- monoclinic Ru₂AsP₃ (Pm): r2SCAN meta-GGA cell volume per atom 15 A^3/atom
- monoclinic Zn₂Pb₂SeS₃ (Pm): DFT (PBEsol) static dielectric constant 20
- L12 TiPt3 (Pm-3m), +1% uniaxial strain along [001], other dimensions held: optB88-vdW E(ε) − E(0) 1.542 meV atom⁻¹, uniaxial stress (tension positive) 3.288 GPa
- KHo2CuSe4 (Cmcm): r2SCAN+rVV10 specific heat at constant volume at 298 K 0.257 J/g·K